DFT results

A-lanthana, Ge_La–v_La pair by PBE0 (remark: the host may rearrange around Ge_La–v_La(+1); the host may rearrange around Ge_La–v_La(0); Ge_La–v_La can rearrange into a lower defect) → (+/0) thermodynamic transition level above the valence band edge 1.65 eV
chalcopyrite copper indium diselenide (I-42d), point defect Sn_In by r2SCAN with HSE06 band edges (remark: further charges may be stable) → (+/0) thermodynamic transition level above the valence band edge 0.75 eV, (+/0) thermodynamic transition level below the conduction band edge 0.01 eV
Na2ZnGeTe4 (I-4) by SCAN+rVV10 → theoretical energy gap 1.14 eV
Cmcm Pd3S(110) on P-4m2 InGaSb2(112) [zincblende (110)] by r2SCAN+rVV10 (remark: this method failed a lab check: work of separation) → ideal work of separation 2.19 J/m2